First-principles data

| formula | space group | method | result |
|---|---|---|---|
| PtTmAs | P6₃/mmc, No. 194 | r2SCAN | conventional cell volume (Z = 4) 233.2 Å³ |
| Pd2Si | P-62m | PBEsol | conventional cell volume (Z = 3) 124.9 Å³ |
| Cd2HfGeO6 | R3 | PET-MAD-S 1.6 (machine-learned potential) | cell volume V (hexagonal axes) 364.7 Å³; number of atoms in the cell 30; volume per atom 12.16 Å³ |
| SrCa2Zn2 | Cmmm | r2SCAN | cell volume V (10 atoms) 317.9 Å³; volume per atom 31.79 Å³ |
| Bi₂CuPt | P-3m1, No. 164 | PET-MAD-S 1.6 (machine-learned potential) | unit cell volume (4 atoms) 88.74 Å³ |
| AuLiO₂ | Immm, No. 71 | r2SCAN+rVV10 | unit cell volume (Z = 2) 99.36 Å³; volume per atom 12.42 Å³ |
| Ti(CN2)2 | Pbcn | r2SCAN+rVV10 | unit cell volume (Z = 4) 374.6 Å³ |
| V₃BiPb₃O₁₂ | Cc, No. 9 | vdW-DF3-opt2 | volume of the conventional unit cell (76 atoms) 1251 Å³; volume per atom 16.46 Å³ |